1. BSb [F-43m, no. 216]: PBEsol unit cell volume (8 atoms) 143.4 Å³
2. InGaAl2N4 [Pm, no. 6]: PET-OMat-S (machine-learned potential) unit cell volume 97.10 Å³, number of formula units Z 1, volume per atom 12.14 Å³
3. Li2ClF [P4/mmm, no. 123]: PBE+D3(BJ) unit cell volume 50.34 Å³, number of formula units Z 1, volume per atom 12.58 Å³
4. MgAgZn2Se4 [Fmm2, no. 42]: r2SCAN volume of the conventional unit cell (32 atoms) 780.9 Å³
5. MgIr2Al [P4/mmm]: r2SCAN volume of the unit cell (Z = 1) 56.04 Å³
6. Fe9Al2Si [P-3m1, no. 164]: HSE06 conventional cell volume 151.3 Å³, number of formula units Z 1, volume per atom 12.61 Å³
7. ordered InAs0.2Sb0.8 [R3m, no. 160]: PBEsol cell volume V (hexagonal axes, 30 atoms) 999.4 Å³
8. In2Al10AsP7Sb4 [Cm, no. 8]: SevenNet-0 (machine-learned potential) volume of the conventional unit cell (Z = 2) 1184 Å³, volume per atom 24.67 Å³
9. K4Au4Se7S [Imm2]: r2SCAN unit cell volume (32 atoms) 881.0 Å³, volume per atom 27.53 Å³
10. ZnBeO2 [Pna21]: PBE cell volume V (16 atoms) 148.8 Å³
11. Se3I2Br2 [P-1, no. 2]: r2SCAN+rVV10 cell volume V (14 atoms) 487.3 Å³
12. santarosaite (CuB2O4): RPBE unit-cell volume (Z = 12) 786.2 Å³
13. LiGa2NbO6 [C2/c, no. 15]: r2SCAN unit cell volume 451.6 Å³, number of formula units Z 4, volume per atom 11.29 Å³
14. MnRh2Pd6 [C2/m, no. 12]: MACE-MPA-0 (machine-learned potential) (remark: not the ground state) cell volume 270.3 Å³, number of formula units Z 2
15. GeSi3 [P-4m2, no. 115]: Tersoff (force field) conventional cell volume 82.56 Å³, number of formula units Z 1
16. CsKScInCl6 [R3]: PBEsol unit cell volume (hexagonal axes) 928.1 Å³, number of formula units Z 3
17. GaGe2Si [I-42d, no. 122]: r2SCAN cell volume V 355.8 Å³, number of formula units Z 4, volume per atom 22.24 Å³
18. Mg2CdZnS4 [Cm]: r2SCAN volume of the unit cell (16 atoms) 359.7 Å³
19. ScHf5C6 [C2/m, no. 12]: PBEsol volume of the unit cell (24 atoms) 293.3 Å³
20. Y5Rh4Ga [P4/mmm, no. 123]: r2SCAN unit-cell volume 205.2 Å³, number of formula units Z 1, volume per atom 20.52 Å³
21. Fe2GeO4 [Pnma, no. 62]: r2SCAN+U unit cell volume 325.6 Å³, number of formula units Z 4
22. MgZnS2 [I-42d, no. 122]: r2SCAN cell volume 337.6 Å³, number of formula units Z 4
23. 2H-SnS2: PBE unit-cell volume 82.80 Å³, number of atoms in the cell 3, volume per atom 27.60 Å³
24. hexagonal TaB2: SevenNet-0 (machine-learned potential) unit cell volume 27.77 Å³, number of atoms in the cell 3, volume per atom 9.258 Å³